First-principles data

Within HSE, the (001) surface of Ag2B2Se3S in C2 (ending in Se over B, from the bulk band edges) is found to have an E_vac − E_CBM of 3.49 eV. SbNS2Cl6 in Immm (at 1 GPa) was studied in PBEsol+D3, where its calculated Eg^dir equals 0.620 eV. Within PET-OMat-S (machine-learned potential), cubic Rh3Ru in Pm-3m, #221 is found to have a wavenumber of the lowest-lying optical phonon at the Brillouin zone centre (negative if imaginary) of 161.3 cm^-1. Within r²SCAN, chalcopyrite MgSnAs2 in I-42d, #122 is found to have a r2SCAN phonon thermal conductivity in the a direction at 300 K from Boltzmann transport theory of 13.71 W m⁻¹ K⁻¹, a r2SCAN lattice thermal conductivity κL in the b direction at 300 K from the phonon Boltzmann equation of 13.71 W m⁻¹ K⁻¹, a κL,c(300 K) from DFT (r2SCAN) + phonon BTE of 14.44 W m⁻¹ K⁻¹, a phonon mean free path at 50% cumulative lattice thermal conductivity at 300 K (BTE, r2SCAN) of 292.4 nm, an isotropic average of the lattice thermal conductivity tensor at 300 K without isotopic disorder (phonon Boltzmann equation, r2SCAN meta-GGA) of 14.23 W m⁻¹ K⁻¹ and a proportion of heat-carrying phonon scattering due to four-phonon interactions in an r2SCAN BTE calculation at 300 K of 10.0 %. monoclinic NbVSb4 in Cm, #8 was studied in r²SCAN, where its G-modulus equals 70 GPa and its elastic modulus (E) equals 167 GPa. Within r²SCAN, rhombohedral KBe2(BO3)F2 in R32, #155 (remark: signs depend on the cell's orientation) is found to have a piezoelectric coefficient e11 of -0.02 C m⁻² and a piezoelectric coefficient e14 of 0.03 C m⁻². Nb-site Sn (Sn_Nb) (site 2 of 2) in monoclinic MgGeNb2O8 in Cm, #8 (1/8 substitution) was studied in r2SCAN+D3(BJ)-ATM, where its total spin magnetic moment of the cell equals 1 Bohr magnetons and its largest on-site spin moment equals 0.803 Bohr magnetons. Within GGA-PBEsol, tetragonal Hf4ZrC5 in I4/m, #87 is found to have a single-crystal elastic constant C33 of 531.3 GPa, a single-crystal elastic constant C44 of 172.3 GPa, a Poisson's ratio from the Hill-averaged bulk and shear moduli of 0.195, a longitudinal wave velocity of the polycrystalline aggregate of 6.535 km/s, an aggregate shear-wave velocity VS of 4.021 km/s and a Debye temperature derived from elastic moduli of 571.9 K. Within r²SCAN, a neutral O-site vacancy (V_O) in cubic Ba2Ir3O9 in I23, #197 (under oxygen-rich conditions, 12d position at fractional coordinates 0.36, 0, 0) is found to have a formation energy of the unrelaxed defect of 3.39 eV and a total moment difference (final − initial) of 0.0 Bohr magnetons. Within r²SCAN, rhombohedral Ni2PtSi4 in R-3m, #166 is found to have a wavelength of the dip in R(λ) of 490 nm and a reflectivity at the dip wavelength of 40 %. Within GGA-PBEsol, rhombohedral CdHg3Se4 in R3m, #160 is found to have a volume per atom of 28.8 Å³ per atom. monoclinic K2Li2UTe4 in C2/m, #12 was studied in r2SCAN+rVV10, where its density of states effective mass for electrons equals 6.9 m₀, its NC (300 K) equals 4.6e+20 cm⁻³, its splitting between the lowest CB and the next like-spin CB equals 0.02 eV, its effective mass of holes equals 3.1 m₀, its DOS effective mass m*_DOS (holes) equals 5.8 m₀ and its VB effective density of states at 300 K equals 3.5e+20 cm⁻³. Within r²SCAN, Ir-193 Moessbauer spectrometry of orthorhombic Mg2IrB6 in Pbam, #55 is found to have an Ir Mössbauer shift δ (w.r.t. Ir metal) of 0.27 mm/s. monoclinic LaY7O12(110) in C2/c, #15 (YO2-terminated, with O beneath, from the bulk band edges) was studied in r²SCAN, where its E_vac − E_CBM equals 0.09 eV. Within r2SCAN+rVV10 shifted to the HSE06 gap, monoclinic K3La2PuS6 in C2/m, #12 is found to have an E_onset (direct absorption, α = 1/μm) of 2.94 eV, a calculated absorption onset relative to the band gap of 0.31 eV, an E_onset (direct absorption, α = 10/μm) of 4.47 eV, a direct absorption coefficient at 589 nm of 0.00 per μm and an ideal PCE at 0.5 μm absorber thickness (direct transitions only) of 2.9 %. CeCuS2 in P21/c was studied in r2SCAN shifted to the HSE06 gap, where its refractive index at 589 nm for light polarized almost perpendicular to the bc plane equals 2.99, its refractive index along the b axis at 589 nm equals 3.02 and its index of refraction at 589 nm for light polarized 3° from the c-axis equals 3.38. mullite-type GdMn2O5 was studied in r2SCAN+U (remark: without LO-TO splitting), where its maximum zone-center phonon frequency (no LO-TO splitting) equals 690 cm^-1. orthorhombic Cu2GeSe2S in Imm2, #44 was studied in r²SCAN, where its elastic tensor component C44 equals 44.0 GPa, its elastic tensor component C55 equals 43.1 GPa and its elastic tensor component C66 equals 20.8 GPa. K2MnU2Te6 in C2/m was studied in r2SCAN+rVV10, where its ⟨q_Bader⟩(K) equals 0.80 e, its ⟨q_Bader⟩(Mn) equals 1.06 e, its ⟨q_Bader⟩(U) equals 1.76 e and its ⟨q_Bader⟩(Te) equals -1.03 e. Within r²SCAN, tetragonal Y3ScZn2 in P4/mmm, #123 is found to have a width of the magnon spectrum of 313 meV. Within r2SCAN+rVV10, Ru2P2S in P21/c is found to have a magnetization M of 0.00 Bohr magnetons per atom. tetragonal Fr2PdF5 in P4/mmm, #123 was studied in OFR2, where its D(E) averaged from about 0.2 eV below to about 0.2 eV above EF equals 0.072 states/eV per atom. monoclinic RhZnAl3 in P21/c, #14 was studied in r²SCAN, where its avg. Bader vol. (Rh) equals 28.5 Å³, its avg. Bader vol. (Zn) equals 17.2 Å³ and its avg. Bader vol. (Al) equals 9.7 Å³. Within HSE, orthorhombic HfGeS3 in Pnma, #62 is found to have a calculated minimum vertical gap between the valence and conduction bands of 1.71 eV, a calculated Eg (with SOC) of 1.69 eV and a calculated min. direct gap (incl. SOC) of 1.71 eV.